formula & symmetry & method & result \\
\hline
triclinic K$_2$Sb$_2$Se$_3$S & P1 & r2SCAN+rVV10 & electron mass (at 7° from a) 0.20 m_e; electron mass (at 8° from b) 0.78 m_e; electron mass (at 9° from the normal to the ab plane) 3.9 m_e \\
Na3HfV2Se6 & C2/m & r²SCAN & electron mass (along b) 25 m_e; electron mass (at 2° from a) 37 m_e \\
C3H6P2O3 & Pmn21 & r2SCAN+rVV10 & electron mass (along c) 2.1 m_e; electron mass (along a) 2.9 m_e; electron mass (along b) 3.1 m_e \\
tetragonal AlGaNa$_2$O$_4$ & I$\bar{4}$ & r²SCAN & electron mass (in the ab plane) 0.42 m_e; electron mass (along c) 0.39 m_e \\